[r2SCAN] KLiHfO3 [Cmcm, #63]: mean Bader basin volume (K) = 19.0 Å³, mean Bader basin volume (Li) = 2.6 Å³, mean Bader basin volume (Hf) = 10.3 Å³, mean Bader basin volume (O) = 16.1 Å³
[r2SCAN] LiTlMgF6 [P42nm]: mean Bader basin volume (Li) = 3.1 Å³, mean Bader basin volume (Tl) = 14.8 Å³, mean Bader basin volume (Mg) = 4.5 Å³, mean Bader basin volume (F) = 14.6 Å³
[r2SCAN] BaLa2In2S7 [Pbam, #55]: mean Bader basin volume (Ba) = 26.8 Å³, mean Bader basin volume (La) = 20.9 Å³, mean Bader basin volume (In) = 16.8 Å³, mean Bader basin volume (S) = 28.1 Å³
[r2SCAN] Sc8CP3Se3 [R-3m, #166]: mean Bader basin volume (Sc) = 12.3 Å³, mean Bader basin volume (C) = 19.3 Å³, mean Bader basin volume (P) = 29.8 Å³, mean Bader basin volume (Se) = 30.9 Å³